{"formula": "C7H5BrO3", "sg": "P-1", "xc": "HSE", "theoretical band gap [eV]": 3.61}
{"formula": "strontium zirconate (SrZrO3)", "sg": "R-3", "xc": "r²SCAN", "mean Bader charge (Sr) [e]": 1.62, "mean Bader charge (Zr) [e]": 2.62, "mean Bader charge (O) [e]": -1.41}
{"formula": "GdV(PO4)2", "sg": "C2", "case": "at 600 K", "xc": "r2SCAN+U", "median free path (heat carriers) [nm]": 6.8, "median speed (heat carriers) [km/s]": 2.9, "median lifetime (heat carriers) [ps]": 2.1}
{"formula": "Ti2Fe2Co2InGa", "sg": "P-4m2", "xc": "r2SCAN + spin-orbit coupling", "orbital moments (spins along c, Co) [μB]": 0.048, "orbital moments (spins along a, Fe) [μB]": 0.047, "orbital moments (spins along a, Co) [μB]": 0.049}
{"formula": "rhombohedral BaTiO3(11-20)/tetragonal AlInAs2(100) [zincblende (110)] junction", "xc": "r2SCAN+rVV10", "work of separation [J/m²]": 1.57, "shortest distance across [Å]": 1.82, "interface dipole [eV]": -2.47}
{"formula": "Sn2AgAu3In2Bi2", "sg": "P3m1", "xc": "PET-MAD-S 1.6 (machine-learned potential)", "remark": "doubtful: the cell and its end members may not have kept one structure", "energy of mixing from SnAu2InBi and SnAg2InBi in the P3m1 structure [meV/atom]": 3.253}
{"formula": "wadsleyite (magnesium orthosilicate)", "sg": "Imma", "xc": "r²SCAN", "density [g/cm³]": 3.47, "energy above competing phases [meV/atom]": 38, "cohesive energy [eV/atom]": 5.82, "experimental value": "density = 3.47 g/cm³ (β, 298 K)"}
{"formula": "ordered In0.6Ga0.4As0.2Sb0.8(100) slab", "sg": "Imm2", "case": "4.4-Å-thick slab", "xc": "AM05", "remark": "doubtful: it includes the strain energy of another functional's geometry", "surface energy [J/m²]": 0.38}
{"formula": "TiNbWZn", "sg": "P4mm", "xc": "r²SCAN", "bulk modulus [GPa]": 167}
{"formula": "Ca2MnNi4Ge3", "sg": "C222", "case": "Sr substituting for Ca, 1 in 6", "xc": "SevenNet-l3i5 (machine-learned potential)", "remark": "not the ground state", "substitution energy [eV]": 0.47}
{"formula": "CaNiMoO4(O2)", "sg": "P-1", "xc": "r2SCAN+U", "largest atomic moment [μB]": 1.65, "magnetisation [T]": 0.00, "lead of parallel spins over the best other order [meV per magnetic atom]": -25}
{"formula": "ordered Mg0.5Hg0.5Se", "sg": "Pmn21", "xc": "r2SCAN+rVV10", "distance to the next valence band [eV]": 0.13}
{"formula": "ordered BaLaIn0.5Ga1.5Al2", "sg": "I4mm", "case": "at the lattice parameters of Ba2Sr2InGa3Al4", "xc": "PET-OMat-S (machine-learned potential)", "lowest optical phonon at the zone centre (negative if imaginary) [cm⁻¹]": 48.56}
{"formula": "Ba3Hg10In", "sg": "Immm", "xc": "r²SCAN", "reflectance (450 nm) [%]": 62, "reflectance (550 nm) [%]": 62, "reflectance (633 nm) [%]": 64, "reflectance (650 nm) [%]": 65}
{"formula": "ordered In0.25Ga0.75P0.5As0.5", "sg": "P3m1", "case": "at p = 4 GPa", "xc": "GFN1-xTB (tight binding)", "remark": "without LO-TO splitting", "top optical phonon [cm⁻¹]": 385}
{"formula": "RbGdCdS3", "sg": "Cmcm", "xc": "r2SCAN+rVV10", "electron density of states mass [m_e]": 19, "effective density of conduction states at 300 K [per cm³]": 2.1e+21, "distance to the next conduction band of its spin [eV]": 0.00, "hole mass [m_e]": 1.7, "hole density of states mass [m_e]": 3.0, "effective density of valence states at 300 K [per cm³]": 1.3e+20}
{"formula": "manganese tetraboride (MnB4)", "sg": "Pnnm", "case": "neutral boron vacancy, 4g position, fractional coordinates 0.23, 0.68, 0, B-rich chemical potential", "xc": "r²SCAN", "unrelaxed formation energy [eV]": 1.75, "change of net moment [μB]": 0.5}
{"formula": "melt-quenched amorphous Sn0.71Ga0.16Mg0.13O1.79", "xc": "r2SCAN+rVV10", "remark": "a learned potential made the glass; this method failed its lab check; its conductivities tend to be low", "Allen-Feldman thermal conductivity at 300 K [W/(m K)]": 0.838, "thermal diffusivity at 300 K [mm²/s]": 0.336}
{"formula": "MnPt2Se6", "sg": "P-31m", "xc": "HSE", "theoretical band gap [eV]": 0.45}
{"formula": "Au6Sn2Bi3Sb", "sg": "Amm2", "xc": "r²SCAN", "density of states within about 0.4 eV of the Fermi level [states/eV per atom]": 0.416, "shear modulus (Hill average) [GPa]": 17.46, "Young's modulus (Hill average) [GPa]": 48.74, "energy of mixing from Au3SnSb2 and Au3SnBi2 in the I4/mmm structure [meV/atom]": 2.919, "Poisson's ratio (Hill average)": 0.396, "longitudinal speed of sound in a polycrystal [km/s]": 2.873}
{"formula": "WVS3Te", "sg": "P3m1", "xc": "r²SCAN", "remark": "doubtful: it includes the strain energy of another functional's geometry", "energy of formation [eV per atom]": -0.73}
{"formula": "Ni0.625Ge0.375O", "sg": "Fm-3m", "case": "random solid solution", "xc": "r2SCAN+U", "remark": "The cell didn't keep the structure that is given, since its atoms moved up to 1.1 Å from their sites and it was strained by 5%, so its values are those of a distorted form", "volume [Å³ per atom]": 11.4}
{"formula": "Sc4Pt3Ag", "sg": "R-3m", "case": "neutral H interstitial, 32-atom cell", "xc": "r2SCAN+SOC", "density of states within about 0.4 eV of the Fermi level [states/eV per atom]": 0.582}
{"formula": "C40H32N2O4", "sg": "P-1", "xc": "r2SCAN+rVV10", "mean Bader charge (C) [e]": 0.08, "mean Bader charge (H) [e]": 0.13, "mean Bader charge (O) [e]": -1.21, "mean Bader charge (N) [e]": -1.29}